Simulation summary

1. rhombohedral NaH3F4 (R32): r²SCAN magnetic moment 0.00 μB per formula unit
2. orthorhombic BeSrSi (Imma): r²SCAN net magnetic moment 0.2 μB per formula unit
3. Y2Os3Al (R-3m): r²SCAN magnetic moment 1.34 μB/formula unit
4. orthorhombic PtLaSi2 (Cmcm): r²SCAN net moment per formula unit 0.00 μB
5. rhombohedral CuNi3MnMg (R3m): r²SCAN total magnetic moment 5.26 μB/formula unit
6. monoclinic NpPa2Rb3Te6 (C2/m): r2SCAN+rVV10 net magnetic moment 0.00 μB per formula unit
7. arsenopyrite-type RuSbTe: r²SCAN total spin moment 0.00 μB per formula unit
8. monoclinic MnCl3 (C2/c): r2SCAN+U+rVV10 net magnetic moment 4.0 μB/formula unit
9. tetragonal GaFe5Ti4 (P4/mmm): r²SCAN magnetic moment 0.00 μB/formula unit
10. cubic Al3GaAs4 (P-43m): HSEsol net moment 0.00 μB/formula unit
11. tetragonal HoAgRb2F6 (P4/mmm): mBEEF (remark: another spin order may be lower) magnetic moment 3.89 μB per formula unit
12. tetragonal Au2NdSi2 (I4/mmm): rSCAN (remark: not the ground state) net magnetic moment 3.25 μB per formula unit
13. orthorhombic Ce2KS6 (Immm): r2SCAN+rVV10 net moment 1.00 μB/formula unit
14. hexagonal SnTiS2 (P63/mmc): r²SCAN net magnetic moment 0.8 μB/formula unit
15. ThGeSe (I4/mmm): r²SCAN total magnetic moment 0.00 μB/formula unit
16. monoclinic MnBa2B2O6 (C2/m): PBEsol (remark: not the ground state) net moment 5.00 μB/formula unit